Computed values

We ran Boltzmann equation in r2SCAN on Y6FeSi2S14 (P3) (remark: without scattering by spins) and found that its ratio of the lattice thermal conductivity in r2SCAN at 300 K in the best direction to that in the worst is 1.33, its lattice thermal conductivity in r2SCAN at 300 K in the worst direction is 0.93 W/(m K) and its mean lattice thermal conductivity at 300 K by the Boltzmann equation in r2SCAN is 1.03 W/(m K). When MgZn4Ga2 (P-1) is calculated with r2SCAN, the interband ε2 (3 eV) is 15 and the interband ε2 (5 eV) is 2.2. When a Rh antisite on the Zn site in ZnRhF5 (C2/c) (under the most favorable growth conditions for the defect) is calculated with r2SCAN with HSE06 band edges (remark: further charges may be stable), the formation energy with Fermi level at valence band top (charge +1) is -0.75 eV and the formation energy with Fermi level at valence band top (charge 0) is 1.03 eV. We ran PBEsol+DMFT on Mn4GaAl5 (C2/m) and found that its calculated band gap is 0.0 eV. We ran r2SCAN+rVV10 on amorphous In0.42Sn0.27Ge0.18Zr0.13O1.79 (remark: a learned potential made the glass) and found that its Cahill-Pohl minimum thermal conductivity at 300 K is 0.91 W/(m K), its Cahill-Pohl minimum thermal conductivity at high temperature is 1.0 W/(m K), its longitudinal speed of sound is 5.01 km/s and its transverse speed of sound is 2.55 km/s. When the 121Sb Mössbauer effect in Ti10CSb6 (P-31m) is calculated with r2SCAN, the isomer shift against InSb (Sb) is 1.91 mm/s, the quadrupole coupling (Sb) is 6.94 mm/s, the field gradient Vzz (Sb) is -15.8 ×10²¹ V/m² and the field gradient's asymmetry (Sb) is 0.81. Measurements on NH4AlF4 (phase not stated) find a refractive index of 1.4 (at 589 nm). We ran r2SCAN and r2SCAN+rVV10 on NH4AlF4 (P42/mbc) and found that its electronic permittivity is 2.07, its ionic permittivity is 4.02, its refractive index is 1.44, its birefringence is 0.016, its reflectance below the gap is 0.032 and its electronic polarisability is 4.97 Å³ per formula unit. When La6Se5 (C2/m) is calculated with r2SCAN+rVV10, the states at the Fermi level per eV per atom of its element (La 5d) is 0.83, the states at the Fermi level per eV per atom of its element (La 4f) is 0.16 and the states at the Fermi level per eV per atom of its element (Se 4p) is 0.060. We ran r2SCAN+SOC on RbNa3Ag2Sb2 (Pm) and found that its valence spin splitting is 6 meV, its valence spin splitting coefficient α is 0.27 eV Å, its conduction spin splitting is 0.00 meV and its conduction spin splitting coefficient α is 0.10 eV Å. We ran a thermal average over PBEsol's bands (fitted to HSE06's) on BaZnO2 (P3121) and found that its electrons' conductivity mass on HSE06's bands is 0.398 mₑ. When BaSrPtGe (R3m) is calculated with r2SCAN+rVV10, the volume is 36 Å³ per atom. When Cs4PuF7 (C2/m) is calculated with r2SCAN, the magnetisation is 0.18 T. When Pnnm OsP2(101) on P4/nmm LaOF(100), fit 2 is calculated with r2SCAN+rVV10, the work of separation is 1.09 J/m², the shortest distance across is 1.64 Å and the interface dipole is 2.41 eV. We ran r2SCAN+rVV10 on Pu2H2Br3Cl (P3m1) and found that its mean electron mass is 22.00 electron masses. We ran r2SCAN+U on Sr4FeNbO8 (Cmmm) (T/K = 300) and found that its lattice thermal conductivity is 2.2 W/(m K), its isotopically pure lattice thermal conductivity is 2.2 W/(m K), its lattice thermal conductivity in 100 nm grains is 2.0 W/(m K), its lattice thermal diffusivity is 0.91 mm²/s, its isochoric heat capacity is 2.44 MJ/(m³ K) and its heat capacity weighted anharmonic linewidth percent of frequency is 7.1. We ran r2SCAN on SrNiSn4 (Cmcm) and found that its unscreened plasma energy of free electrons is 4.78 eV, its least unscreened plasma energy over polarisations is 4.59 eV, its lowest plasmon is 13.23 eV, its plasmonic quality −ε1/ε2 at 633 nm is 0.67, its sunlight absorbed by an opaque piece is 29 % and its daylight through a 10 nm film is 21 %. When RaCrS2 (P4/nmm) (FM state) is calculated with HSE06, the largest spin moment on one atom is 3.531 μB. When Ni3Cr10O18 (P-3) is calculated with r2SCAN+U, the hole mass (in the ab plane) is 14 m_e. We ran HSE06 on Ga5AlP2As4 (R3) (remark: without LO-TO splitting) and found that its top optical phonon is 411 cm⁻¹. We ran r2SCAN on Mg2Pd3Ga2 (C2/m) and found that its reflectance (450 nm) is 52 %, its reflectance (550 nm) is 63 %, its reflectance (633 nm) is 72 % and its reflectance (650 nm) is 72 %. In the lab, ZnTe (F-43m) shows a surface energy of 0.56 J/m² ((110) face, fracture energy, fracture experiments). When the (21-30) surface of wurtzite ZnTe (P63mc) is calculated with r2SCAN, the surface energy is 0.3 J/m². We ran r2SCAN on a Ni atom occupying a vanadium lattice site in α-Sr2VO4 (I4/mmm) (substitution level 1/5) and found that its lattice constant a is 3.818 Å, its lattice constant c is 12.60 Å, its mean distance from the doped site to its 6 nearest neighbours is 2.031 Å and its change in volume per atom is 0.414 %. When undoped ZnS (8H, P63mc) is measured, the band gap is 3.83 eV. We ran r2SCAN on a Nb atom occupying a Zn lattice site (site 2 of 4) in 8H-ZnS (substitution level 1/24) (remark: doubtful: the moment doesn't fit the electron count, so bands are partly filled on this k-mesh) and found that its calculated widest gap near the Fermi level is 1.427 eV and its calculated gap between filled and empty levels is 0.000 eV. We ran r2SCAN on NaTl2AgF6 (R3) and found that its energy of formation is -2.0 eV per atom. When CaPtV2O8 (P-3m1) is calculated with r2SCAN, the distance to the next valence band is 0.30 eV. We ran PBEsol on AlB5N6 (P3m1) (under 6 GPa) (remark: without LO-TO splitting) and found that its top optical phonon is 1264 cm⁻¹. When CsRbGeOS2 (C2/m) is calculated with r2SCAN+rVV10 shifted to the HSE06 gap, the refractive index at 589 nm (along b) is 1.77, the refractive index at 589 nm (at 56° from c) is 1.86 and the refractive index at 589 nm (at 18° from a) is 1.99. We ran r2SCAN on RbK2LuV2O8 (P-3m1) and found that its elastic constant (C11) is 127 GPa, its elastic constant (C12) is 35.3 GPa, its elastic constant (C13) is 22.3 GPa, its elastic constant (C33) is 82.3 GPa, its elastic constant (C44) is 23.0 GPa and its elastic constant (C14) is -7.0 GPa. When VSn2S5Se (Cm) is calculated with rVV10, the energy of formation is -0.5 eV per atom. When ordered Ga0.75Al0.25 (I4/mmm) is calculated with r2SCAN, the plasma frequency is 12.34 eV, the rms Fermi velocity is 16.7 ×10⁵ m/s, the resistivity times mean free path is 5.60 ×10⁻¹⁶ Ω m², the lowest plasma frequency is 11.83 eV, the highest plasma frequency is 13.30 eV and the resistivity times mean free path along best axis is 4.98 ×10⁻¹⁶ Ω m². When Cu2MgGeTe4 (I-42m) is calculated with HSE06, the calculated smallest direct gap is 1.008 eV and the hole mass (harmonic mean over directions) is 0.216 m_e. When 3R-NbSe2 is calculated with r2SCAN+rVV10, the states at the Fermi level per eV per atom of its element (Nb 4d) is 0.81 and the states at the Fermi level per eV per atom of its element (Se 4p) is 0.10.